Within r²SCAN+U, Y2NiFeO6 in P21/c, no. 14 is found to have an elastic stiffness constant C46 of 3.0 GPa.

alpha-PdCl2 was studied in r²SCAN+rVV10, where its elastic stiffness constant C44 equals 18.9 GPa, its elastic stiffness constant C55 equals 2.7 GPa and its elastic stiffness constant C66 equals 8.1 GPa.

Within DFT (r2SCAN), W5Mo in Cmmm, no. 65 is found to have an elastic stiffness constant C44 of 175 GPa, an elastic stiffness constant C55 of 144 GPa and an elastic stiffness constant C66 of 144 GPa.

Within r²SCAN+rVV10, C20H12Cl4N2O2 in P-1 is found to have an elastic stiffness constant C24 of 1.8 GPa, an elastic stiffness constant C25 of -0.5 GPa, an elastic stiffness constant C26 of 0.2 GPa, an elastic stiffness constant C34 of 4.7 GPa, an elastic stiffness constant C35 of -17.8 GPa and an elastic stiffness constant C36 of -3.1 GPa.

Within r²SCAN+U, TiTaO4 in Pc, no. 7 is found to have an elastic stiffness constant C11 of 287 GPa, an elastic stiffness constant C12 of 174 GPa, an elastic stiffness constant C13 of 159 GPa, an elastic stiffness constant C22 of 311 GPa, an elastic stiffness constant C23 of 140 GPa and an elastic stiffness constant C33 of 319 GPa.

Zr3NiIr2Zn2In in Amm2, no. 38 was studied in DFT (r2SCAN), where its elastic stiffness constant C44 equals 53.3 GPa, its elastic stiffness constant C55 equals 76.2 GPa and its elastic stiffness constant C66 equals 88.5 GPa.

Mn2ScInO6 in R3 was studied in r²SCAN+U, where its elastic stiffness constant C11 equals 303 GPa, its elastic stiffness constant C12 equals 151 GPa, its elastic stiffness constant C13 equals 112 GPa, its elastic stiffness constant C33 equals 232 GPa, its elastic stiffness constant C44 equals 74.1 GPa and its elastic stiffness constant C14 equals 8.3 GPa.

Within DFT (r2SCAN), Zr2CoPt9 in P4/mmm, no. 123 is found to have an elastic stiffness constant C11 of 330 GPa, an elastic stiffness constant C12 of 192 GPa, an elastic stiffness constant C13 of 194 GPa, an elastic stiffness constant C33 of 330 GPa, an elastic stiffness constant C44 of 122 GPa and an elastic stiffness constant C66 of 118 GPa.

HfTeSe4 in P2/m, no. 10 was studied in r²SCAN+rVV10, where its elastic stiffness constant C44 equals 41.0 GPa, its elastic stiffness constant C55 equals 11.3 GPa, its elastic stiffness constant C66 equals 9.6 GPa, its elastic stiffness constant C15 equals -0.3 GPa, its elastic stiffness constant C25 equals -4.8 GPa and its elastic stiffness constant C35 equals 3.8 GPa.

Within r²SCAN+rVV10, PBr5 in Pbcm, no. 57 is found to have an elastic stiffness constant C11 of 18.8 GPa, an elastic stiffness constant C12 of 9.7 GPa, an elastic stiffness constant C13 of 6.0 GPa, an elastic stiffness constant C22 of 17.8 GPa, an elastic stiffness constant C23 of 9.8 GPa and an elastic stiffness constant C33 of 11.8 GPa.

ZnIn3AsSe4 in P1 was studied in r²SCAN+rVV10, where its elastic stiffness constant C24 equals 8.2 GPa, its elastic stiffness constant C25 equals -0.6 GPa, its elastic stiffness constant C26 equals -0.3 GPa, its elastic stiffness constant C34 equals -7.3 GPa, its elastic stiffness constant C35 equals 0.4 GPa and its elastic stiffness constant C36 equals 0.0 GPa.

Within r²SCAN+rVV10, Cu2HgGeTe2Se2 in C2, no. 5 is found to have an elastic stiffness constant C11 of 91.0 GPa, an elastic stiffness constant C12 of 50.9 GPa, an elastic stiffness constant C13 of 38.8 GPa, an elastic stiffness constant C22 of 80.5 GPa, an elastic stiffness constant C23 of 50.4 GPa and an elastic stiffness constant C33 of 88.3 GPa.

Within DFT (r2SCAN), Mg8GaAl2 in Immm is found to have an elastic stiffness constant C11 of 90.5 GPa, an elastic stiffness constant C12 of 34.2 GPa, an elastic stiffness constant C13 of 13.8 GPa, an elastic stiffness constant C22 of 66.3 GPa, an elastic stiffness constant C23 of 47.7 GPa and an elastic stiffness constant C33 of 77.7 GPa.

Within DFT (r2SCAN), TiMoCu in P4/nmm, no. 129 is found to have an elastic stiffness constant C11 of 308 GPa, an elastic stiffness constant C12 of 136 GPa, an elastic stiffness constant C13 of 114 GPa, an elastic stiffness constant C33 of 307 GPa, an elastic stiffness constant C44 of 78.8 GPa and an elastic stiffness constant C66 of 93.2 GPa.

Sc5RuRh4 in P4/mmm was studied in DFT (r2SCAN), where its elastic stiffness constant C11 equals 264 GPa, its elastic stiffness constant C12 equals 96.5 GPa, its elastic stiffness constant C13 equals 93.4 GPa, its elastic stiffness constant C33 equals 266 GPa, its elastic stiffness constant C44 equals 57.2 GPa and its elastic stiffness constant C66 equals 56.6 GPa.

Within DFT (r2SCAN), KPdPaS3 in Cmcm, no. 63 is found to have an elastic stiffness constant C44 of 11.7 GPa, an elastic stiffness constant C55 of 28.2 GPa and an elastic stiffness constant C66 of 18.3 GPa.